According to DFT (r2SCAN), the CrB-type CaSi(010) surface (space group Cmcm) (terminated by Ca over Si) has an E$_{surf}$ of 0.55 J/m².
At the DFT (r2SCAN) level, MgPd$_{8}$Sn$_{2}$ (space group Immm) shows an imaginary dielectric function ε$_{2}$ (interband only) at 0.5 eV of 47, an imaginary dielectric function ε$_{2}$ (interband only) at 0.75 eV of 35, an imaginary dielectric function ε$_{2}$ (interband only) at 1 eV of 35, an imaginary dielectric function ε$_{2}$ (interband only) at 1.25 eV of 34, an imaginary dielectric function ε$_{2}$ (interband only) at 1.5 eV of 25 and an imaginary dielectric function ε$_{2}$ (interband only) at 2 eV of 19.
According to r2SCAN+rVV10 with HSE06 band edges, a native Ga interstitial in YGaS$_{3}$ (space group Ama2) (remark: further charges may be stable) has an emission linewidth at 300 K for electron capture by the +3 charge state of 0.51 eV.
At the r2SCAN+U level, Cu$_{3}$Co$_{9}$O$_{16}$ (space group Cm) shows a nearest-neighbour Co–O distance of 1.89 Å and a nearest-neighbour Cu–O distance of 1.89 Å.
At the hybrid DFT (HSE06) level, a Mg-on-Hf substitution next to a Sr-on-Hf substitution in ordered Hf$_{0.5}$Zr$_{0.5}$O$_{2}$ (space group Pc) (modeled as an ordered alloy) (remark: the host may rearrange around Mg_Hf–Sr_Hf(+2)) shows a μ$_{spin}$(q = +2) of 2 Bohr magnetons.
At the hybrid DFT (HSE06) level, C5H12CdCl3N (space group Cc) shows a calculated E$_{g}$^dir of 5.65 eV and a calculated electronic band gap E$_{g}$ with SOC included of 5.65 eV.
Experimentally, Ta2N (phase not stated) has a band gap of 0 eV (metallic, no gap). At the mBEEF level, Ta2N (space group P-31m) shows a calculated band gap of 0.00 eV.
At the DFT (r2SCAN) level, Rb$_{2}$Cd$_{3}$ScF$_{12}$ (space group R$\bar{3}$m) shows a 4d-projected local density of states at the Fermi level per eV per cadmium atom of 0.18, a 3d-projected local density of states at the Fermi level per eV per scandium atom of 0.005 and a 2p-projected local density of states at the Fermi level per eV per fluorine atom of 0.15.
According to DFT (r2SCAN), Nb$_{3}$SnB$_{2}$ (space group P6$_{3}$/mmc) has a principal EFG component V$_{zz}$ at the Sn site of -26.8 ×10²¹ V/m², a η$_{Q}$(Sn) of 0.00, a principal EFG component V$_{zz}$ at the B site of 0.11 ×10²¹ V/m², a η$_{Q}$(B) of 0.00, a size of the B NMR quadrupolar coupling C$_{Q}$ of 0.111 MHz and a highest pure quadrupole resonance frequency of boron of 0.056 MHz.
According to r2SCAN+rVV10, AlSbO$_{3}$ (space group R$\bar{3}$) has an avg. Bader charge (Al) of 2.60 e, an avg. Bader charge (Sb) of 1.91 e and an avg. Bader charge (O) of -1.50 e.
At the DFT (r2SCAN) level, SrRh$_{6}$Bi$_{4}$ (space group P$\bar{6}$m2) shows a Rh 4d electron count per atom (filled states) of 8.5, a mean energy of the filled rhodium 4d states measured from the Fermi level of -2.28 eV, a Bi 6s electron count per atom (filled states) of 1.7, a mean energy of the filled bismuth 6s states measured from the Fermi level of -11.86 eV, a Bi 6p electron count per atom (filled states) of 3.2 and a mean energy of the filled bismuth 6p states measured from the Fermi level of -4.03 eV.
According to DFT (r2SCAN), the (103) surface of ZnBe3O4 (space group I-42m) (ending in half a plane of Zn over O, from the bulk band edges) has a surface IP of 6.52 eV.
At the DFT (r2SCAN) level, CuRhSnSe4 (space group Imma) (at 600 K) shows an a-axis κ$_{ph}$ within one 100 nm crystallite of 1.5 W/m-K, a lattice contribution to the thermal conductivity along b within one grain of size 100 nm of 1.7 W/m-K and a c-axis lattice thermal conductivity of a single 100 nm grain of 1.4 W/m-K.
At the DFT (r2SCAN) level, RbTl(H2PO4)2 (space group P21) shows a volume per atom of 13.1 Å^3/atom.
According to DFT (r2SCAN), Tl$_{2}$CrNpO$_{8}$ (space group Cmmm) has a m$_{e}$* (DOS) of 13 m0, a CB effective density of states at 300 K of 1.2e+21 per cm³, an E(next same-spin CB) − E(lowest CB) of 0.31 eV, a hole effective mass m$_{p}$* of 3.3 m0, a m$_{h}$* (DOS) of 3.1 m0 and a 300 K effective density of valence-band states N$_{V}$ of 1.4e+20 per cm³.
According to PBEsol+DMFT, the Co$_{4}$PtAl$_{5}$(110) surface (space group P4/mmm) (5.9 Å thick film) has a max. long-lived d moment (PM state) of 0.432 Bohr magnetons, a largest equal-time local magnetic moment of any d shell of 1.414 Bohr magnetons and a quasiparticle mass enhancement 1/Z of 1.620.
According to r2SCAN with HSE06 band edges, Fe on Mg's site in orthorhombic MgGeN2 (space group Pna21) has a zero-phonon line energy E$_{ZPL}$ for capture of a hole by the defect with charge 0 of 2.26 eV, a lattice relaxation energy for hole capture by the 0 charge state of 0.46 eV, a mean phonon energy ħω for hole capture at q = 0 of 74 meV, a lower limit of the Huang-Rhys parameter for hole capture at q = 0 of 6.1, a crossing-point barrier for nonradiative multiphonon hole capture by the center in charge state 0 of 1.78 eV and a peak emission energy E$_{em}$ for hole capture at charge 0 (if radiative) of 1.80 eV.
At the DFT (r2SCAN) level, SrBiNbO6 (space group P-31c) shows a Fröhlich coupling constant α for holes of 6.10 and a ⟨ħω_LO⟩ of 57 meV.
According to AMSET without the carriers' screening of phonons (r2SCAN's bands fitted to HSE06's, with spin-orbit coupling), ZnInGaTe$_{4}$ (space group I$\bar{4}$) has a μ$_{e}$ (AMSET, 300 K) of 162 cm²/(V s), a (S²σ)_max (n-type, T = 300 K, AMSET) of 15.9 μW/(cm K²), a thermoelectric power from AMSET for 10¹⁹ electrons/cm³ at 300 K of -267 μV K⁻¹, a zT_max (n-type, 300 K, assumed κ$_{lat}$) of 0.37, an AMSET electron mobility along the second-best axis at 300 K of 181 cm²/(V s) and an electron POP scattering rate at 300 K (undoped crystal) of 29.1 per ps.
According to r2SCAN+rVV10, TlTmTe2 (space group R-3m) (at 300 K) has a force from third-order IFCs as % of that from second-order IFCs at classical thermal displacements of 22, a percent 4-phonon contribution to τ⁻¹ of heat-carrying phonons of 18 and a coherences' conductivity κ$_{C}$ as a percentage of total lattice thermal conductivity of 6.
At the DFT (r2SCAN) level, SrCa2Ga (space group Cmcm) shows an enthalpy of formation of -0.28 eV per atom.
According to r2SCAN+rVV10, a tetragonal HgBeTe2(101) slab (space group #84) has an E$_{surf}$ of 0.27 J/m².
At the DFT (r2SCAN) level, FeCN2 (space group P-6m2) shows a largest local magnetic moment (spin contribution) of 3.503 Bohr magnetons.
According to r2SCAN with spin–orbit coupling, BaAu$_{2}$O$_{4}$ (space group I4$_{1}$/a) (remark: The holes are so heavy that they may hop rather than move in bands, which the calculation assumes) has a Seebeck coefficient S of the undoped material at 900 K of 144 μV K⁻¹.
According to hybrid DFT (HSE06), SrCa$_{2}$NSb (space group P4/mmm) has a volume per atom of 24.6 Å^3/atom.
At the DFT (r2SCAN) level, Rb$_{2}$Cd(SeO$_{3}$)$_{2}$ (space group R$\bar{3}$m) shows a Rb c-axis RMS displacement at 298 K of 0.121 Å, a root mean square atomic displacement (Rb, ⊥ c, 298 K) of 0.138 Å, a Cd c-axis RMS displacement at 298 K of 0.110 Å, a root mean square atomic displacement (Cd, ⊥ c, 298 K) of 0.095 Å, a Se c-axis RMS displacement at 298 K of 0.100 Å and a root mean square atomic displacement (Se, ⊥ c, 298 K) of 0.098 Å.
At the DFT (r2SCAN) level, a neutral O-site vacancy in Cu$_{3}$Mo$_{2}$O$_{9}$ (space group P$\bar{1}$) (2i site at (0.03, 0.02, 0.33), O-rich conditions) shows an unrelaxed defect formation energy of 3.02 eV and a change in total magnetic moment of 0.0 Bohr magnetons.
At the hybrid DFT (HSE06) level, Rb2ZnF5 (space group P4/mmm) shows a calculated band gap of 1.68 eV.
At the r2SCAN with spin–orbit coupling level, CdSnAsP (space group I2$_{1}$2$_{1}$2$_{1}$) (remark: The undoped crystal's own electrons and holes change the coefficient by 10 μV/K or more up to 10¹⁸ per cm³ at 600 K and up to 10¹⁹ at 900 K, and the second set's often at heavier doping and lower temperature too. Those values, of which some even have their sign reversed, hang on the gap, and on giving electrons and holes the same relaxation time. r2SCAN usually makes a gap too narrow. HSE06 gives these bands a gap of 0.75 eV) shows a Seebeck coefficient S of the undoped material at 300 K of -508 μV K⁻¹, a Seebeck coefficient S of the undoped material at 600 K of -248 μV K⁻¹ and a Seebeck coefficient S of the undoped material at 900 K of -156 μV K⁻¹.
According to HSE12, the (110) surface of Zr5TiZn4 (space group P4/mmm) (6.9 Å film) has an electronic DOS in a window of about ±0.2 eV centered on the Fermi energy of 0.687 states/eV per atom.
Measurements on Ar (fcc, Fm-3m) at ambient pressure find an exciton binding energy of 2.36 eV (Wannier series Rydberg from n>1 states; n=1 exciton deviates, exciton series spectra). Measurements on Ar (solid, Fm-3m) at ambient pressure find a refractive index of 1.291 (at 589 nm, 20 K). At the HSE06+BSE level, hcp Ar (space group P63/mmc) (at 1 GPa) shows a lowest direct exciton binding energy of 2.015 eV, a lowest dipole-allowed exciton energy of 8.418 eV and a refractive index at 589 nm including excitonic effects of 1.459.
At the hybrid DFT (HSE06) level, Ca on Zr's site next to Hf on Zr's site in monoclinic ZrO2 (space group P21/c) shows a metastable (−/2−) double acceptor level above the valence band of 0.83 eV and a metastable (−/2−) double acceptor level below the conduction band of 4.37 eV.